Calculated properties

r2SCAN meta-GGA predicts that Ca5As2OS (Cmc21) has an effective mass of holes in the a direction of 0.16 m_0 and an effective hole mass along the crystallographic c axis of 2.2 m_0.

r2SCAN+rVV10 predicts that Bi2S3 (R-3c, No. 167) has an electron DOS effective mass of 1.3 m_0, an electron effective density of states (Nc) at 300 K of 3.9e+19 cm^-3, an energy separation to the next conduction band of 0.51 eV, a valence-band hole effective mass of 0.35 m_0, a mdh* of 0.60 m_0 and a hole effective density of states (Nv) at 300 K of 1.2e+19 cm^-3.

r2SCAN shifted to the HSE06 gap gives orthorhombic BaNb2O6 (C2221, No. 20) a real part of the refractive index for E ∥ a at 589 nm of 2.26, a refractive index along the b axis at 589 nm of 2.25 and an index of refraction for c-polarized light (589 nm) of 2.17.

r2SCAN meta-GGA predicts that Zr2TiPt4Sb4 (I-42m) has a wavenumber ν̃ of the most intense IR line of 168 1/cm, an integrated intensity of the strongest infrared absorption band of 469 km/mol, a combined IR intensity of all vibrational modes of 1641 km/mol and a highest LO frequency of the IR-active modes of 262 1/cm.

HSE06 hybrid DFT gives the (111) surface of Sr2CoTaO6 (Fm-3m) (ending in half a plane of Co over SrO3, from the bulk band edges) a surface ionization energy of 5.88 eV.

r2SCAN+rVV10 gives Ac2Ga2S (R-3m, No. 166) an ε″ (interband, 3 eV) of 10 and an ε″ (interband, 5 eV) of 6.9.

r2SCAN meta-GGA predicts that Pd2Sn3 (P-3m1, No. 164) has a DOS near EF (about ±0.2 eV) of 0.440 states/eV per atom.

r2SCAN meta-GGA gives GaAl3P2As2 (Cmm2, No. 35) an E_f of -0.63 eV/atom.

HSE06 hybrid DFT predicts that In2Ga3O6N (P3m1) has a calculated minimum direct band gap of 1.90 eV and a calculated Eg^SOC of 1.89 eV.

r2SCAN+rVV10 predicts that amorphous indium tin zirconium oxide (In0.47Sn0.3Zr0.23O1.765) (remark: a learned potential made the glass) has a mean Born effective charge of indium of 3.37 e, a mean Born effective charge of oxygen of -2.25 e, a mean Born effective charge of tin of 4.14 e and a mean Born effective charge of zirconium of 5.01 e.

r2SCAN+rVV10 predicts that Y5Sb4S (I4/m, No. 87) has an Y 4d partial density of states at the Fermi level per eV per Y atom of 0.33, a Sb 5s partial density of states at the Fermi level per eV per Sb atom of 0.002, a Sb 5p partial density of states at the Fermi level per eV per Sb atom of 0.074 and a S 3p partial density of states at the Fermi level per eV per S atom of 0.031.

r2SCAN meta-GGA gives LaPtO3 (C2/m) an energy separation ΔE to the next valence band of 0.86 eV.

MACE-MPA-0 (machine-learned potential) predicts that Si2Sn (P4/nmm, No. 129) has a mean atomic volume of 24.6 A^3/atom.

r2SCAN+rVV10 predicts that a Li(110) (Im-3m)/TaS2(0001) (P63/mmc) stack, lattice match 2 has an ideal work of separation (W_sep) of 2.50 J m⁻², a minimum atom–atom distance between film and substrate of 2.26 Å and a contact potential across the interface of -2.88 eV.

DFT (PBEsol) predicts that Ti2MnFeNi2Al2 (P-4m2) has a mean atomic volume of 12.2 A^3/atom.

DFT (PBEsol) predicts that Mg2ScNi9 (R-3m) (+2% biaxial strain in the (0001) plane) has a calculated bandgap energy of 0.00 eV.

HSE06 hybrid DFT gives Rb2C2O4 (P21/c, No. 14) an optical dielectric constant of 2.28, an optical index n of 1.51, a n_max − n_min of 0.030, an electronic zero-frequency reflectivity R(0) of 0.041 and an electronic dipole polarizability of 9.53 Å³ per formula unit.

WC predicts that Pt8Ag (I4/mmm, No. 139) has a DOS near EF (about ±0.4 eV) of 1.429 states/eV per atom.

r2SCAN+U gives fresnoite-type Cs2V3O8 an E_f of -2.47 eV/atom.

r2SCAN meta-GGA gives the (001) surface of Ca5Au3 (I4/mcm) (ending in half a plane of Au over 2 Ca) an azimuthally averaged tensile surface stress of -0.4 N/m.

r2SCAN+rVV10 with HSE06 band edges gives a Se_i center in 2H-MoSeS (growth conditions giving the lowest defect formation energy) a formation energy in the +2 charge state with the Fermi level at the valence band maximum of 3.91 eV, a formation energy in the +1 charge state with the Fermi level at the valence band maximum of 4.24 eV, a formation energy in the 0 charge state with the Fermi level at the valence band maximum of 3.81 eV, a formation energy in the -1 charge state with the Fermi level at the valence band maximum of 5.16 eV and a formation energy in the -2 charge state with the Fermi level at the valence band maximum of 6.17 eV.

r2SCAN meta-GGA gives Sr2Ni3Ge2 (Pmma) a CIELAB lightness of 76, an a* coordinate in CIELAB color space of -1, a b* coordinate in CIELAB colour space of 3 and a C* (CIELAB color) of 3.

SevenNet-l3i5 (machine-learned potential) gives Sc3InN4 (I4/mmm, No. 139) a mean atomic volume of 11.9 A^3/atom.

HSE06 hybrid DFT predicts that NbCr3 (Immm, No. 71) has a lowest optical phonon frequency at Γ (imaginary shown as negative) of 193.8 1/cm.